Calculations on tetragonal Ba2La2Sc2HfRu2As2O8 in No. 139 with r²SCAN yield a conventional cell volume (38 atoms) of 593.9 Å³.
Calculations on monoclinic Ca3La3As2PS3 in No. 8 with HISS yield a volume of the unit cell (24 atoms) of 636.7 Å³ and a volume per atom of 26.53 Å³.
With Stillinger-Weber (force field), we obtain for Cd5HgSe6 in P31m a volume of the conventional unit cell (12 atoms) of 333.1 Å³.
Calculations on hexagonal TiNi2 in No. 194 with GGA-PBEsol yield a unit cell volume (Z = 4) of 144.9 Å³ and a volume per atom of 12.07 Å³.
Calculations on hexagonal LuTa2B6 in No. 191 with GGA-PBE yield a unit cell volume (9 atoms) of 87.48 Å³.
Calculations on tetragonal Al (aluminum) in No. 139 with GGA-PBEsol yield a unit cell volume of 32.47 Å³, a number of atoms in the cell of 2 and a volume per atom of 16.24 Å³.
Calculations on hexagonal RaS (radium sulfide) in No. 194 with HSE yield a unit cell volume of 141.0 Å³ and a number of formula units Z of 2.
Calculations on monoclinic Cu2Al2SbPCl2 in No. 5 with PET-OMat-S (machine-learned potential) yield a conventional cell volume of 412.7 Å³ and a number of atoms in the cell of 16.
Calculations on tetragonal CaRuO2Se in No. 123 with GGA-PBE yield a cell volume (Z = 1) of 81.35 Å³ and a volume per atom of 16.27 Å³.
With rVV10, we obtain for Y2Ga2I5Cl3 in P1 a cell volume V (12 atoms) of 443.4 Å³.
With r²SCAN, we obtain for orthorhombic ZrTa3Si4 in No. 36 a unit cell volume of 503.0 Å³ and a number of formula units Z of 4.
Calculations on orthorhombic HfZr3NbN5 in No. 44 with r²SCAN yield a conventional cell volume of 233.7 Å³ and a number of formula units Z of 2.
Calculations on monoclinic Zn2O(SO4) in No. 12 with r2SCAN+rVV10 yield a unit cell volume of 388.5 Å³ and a number of formula units Z of 4.
Calculations on rhombohedral Li8NpO6 in No. 148 with r²SCAN yield a cell volume (hexagonal axes, Z = 3) of 433.4 Å³.
Calculations on cubic CsTaW3O12 in No. 198 with GGA-PBEsol yield a volume of the conventional unit cell (68 atoms) of 1104 Å³.
Calculations on orthorhombic BaFeN2 in No. 64 with r²SCAN yield a unit cell volume of 505.6 Å³ and a number of formula units Z of 8.
With GGA-PBEsol, we obtain for cubic ScHfIrCu in No. 216 a volume of the unit cell of 265.4 Å³, a number of atoms in the cell of 16 and a volume per atom of 16.59 Å³.
Calculations on orthorhombic MgHg3Se2Te2 in No. 35 with r²SCAN yield a unit cell volume of 507.8 Å³, a number of formula units Z of 2 and a volume per atom of 31.74 Å³.
With GGA-PBE, we obtain for hexagonal LaPdIn in No. 189 a conventional cell volume (9 atoms) of 221.0 Å³.
With PET-OMat-S (machine-learned potential), we obtain for BaSrNiWO6 in F-43m a unit cell volume (Z = 4) of 532.9 Å³ and a volume per atom of 13.32 Å³.
With GGA-PBE, we obtain for hexagonal CaNi2Si in No. 194 a volume of the conventional unit cell of 136.7 Å³ and a number of atoms in the cell of 8.
Calculations on V2O2BrCl in Pmm2 with r2SCAN+U+rVV10 yield a cell volume V of 103.3 Å³ and a number of atoms in the cell of 6.
With GGA-PBE, we obtain for Pb3ZrF10 in Pmmm a volume of the unit cell of 204.2 Å³ and a number of atoms in the cell of 14.
Calculations on trigonal BaPdPO6 in No. 149 with GGA-PBEsol yield a conventional cell volume (9 atoms) of 120.2 Å³ and a volume per atom of 13.36 Å³.
With r²SCAN, we obtain for monoclinic SnPbZn2SeTe3 in No. 6 a cell volume of 250.3 Å³ and a number of atoms in the cell of 8.
With r2SCAN+rVV10, we obtain for trigonal HfO2 (hafnia) in No. 164 a unit-cell volume (Z = 1) of 41.10 Å³.
With DFT-LDA, we obtain for geikielite (magnesium titanate) a cell volume (hexagonal axes, Z = 6) of 300.0 Å³ and a volume per atom of 9.999 Å³.
Calculations on rhombohedral Mg2CdZn5O8 in No. 160 with SevenNet-0 (machine-learned potential) yield a volume of the conventional unit cell (hexagonal axes) of 619.3 Å³ and a number of formula units Z of 3.
With CHGNet 0.3.0 (machine-learned potential), we obtain for rock salt potassium bromide in No. 225 a cell volume (8 atoms) of 303.8 Å³.
Calculations on orthorhombic Li3SbSe4 in No. 33 with r2SCAN+rVV10 yield a volume of the conventional unit cell of 787.5 Å³, a number of formula units Z of 4 and a volume per atom of 24.61 Å³.
Calculations on orthorhombic KOCN (potassium cyanate) in No. 57 with r²SCAN yield a unit cell volume of 256.0 Å³, a number of formula units Z of 4 and a volume per atom of 16.00 Å³.
Calculations on PbGe5 in P-4m2 with r²SCAN yield a unit cell volume (Z = 2) of 308.1 Å³.